Computed values

According to r²SCAN, orthorhombic Ni8Cu3ZnGa2Ge5 (space group Amm2) has a unit cell volume of 495.9 Å³, a number of formula units Z of 2 and a volume per atom of 13.05 Å³.